- orthorhombic BaTiO$_3$: PBE unit cell volume (Z = 2) 135.5 Å³, volume per atom 13.55 Å³
- HfAuF$_6$ (R-3, rhombohedral): PBEsol (remark: doubtful: it relaxed to a cell whose proportions differ from the given one's by over 8%) volume of the unit cell (hexagonal axes, Z = 3) 406.9 Å³
- Ir2Co4Ni (Imm2): r2SCAN conventional cell volume 169.3 Å³, number of atoms in the cell 14
- LuCo3 (R-3m): vdW-DF-cx unit cell volume (hexagonal axes) 484.6 Å³, number of formula units Z 9
- SbP$_3$O$_9$ (Cc, monoclinic): r2SCAN cell volume V 775.3 Å³, number of atoms in the cell 52
- V$_2$O$_3$(OH) (Pmc2$_1$, orthorhombic): r²SCAN+U volume of the unit cell 135.7 Å³, number of atoms in the cell 14
- RhMoO$_5$ (Pmma, orthorhombic): r2SCAN cell volume (14 atoms) 158.5 Å³, volume per atom 11.32 Å³
- CaGa$_4$O$_7$ (C2/c, monoclinic): r2SCAN unit cell volume (Z = 4) 655.6 Å³